At the DFT-r2SCAN level, CdGaO(BO3) (space group Ccc2) shows a volume per atom of 13 Å3/atom.
At the r2SCAN0 level, Heusler Ru₂HfSn shows a volume per atom of 16 Å3/atom.
At the DFT-HSE06 level, Li4CuBr5 (space group R3m) (+1% uniaxial strain along [11-20]) shows a volume per atom of 25 Å3/atom.
At the PBEsol+D3(BJ) level, MgCdSeTe (space group R3m, No. 160) shows a volume per atom of 29 Å3/atom.